First-principles data

Formula, Symmetry, Method, Result
LiCuVO4, "Imma, no. 74", GGA-PBEsol, unit cell volume 281.7 Å³; number of formula units Z 4
ScSe2S, "Cmcm, no. 63", optB86b-vdW, volume of the conventional unit cell (Z = 4) 321.0 Å³